First-principles data

Formula	Symmetry	Method	Remark	r2SCAN dissociative adsorption energy of NH3 (adjacent fragments) [eV]
(110) tetragonal MnFeSn4 surface	I422, tetragonal	DFT (r2SCAN)	on the first side of (110), next to Fe and Mn	-0.15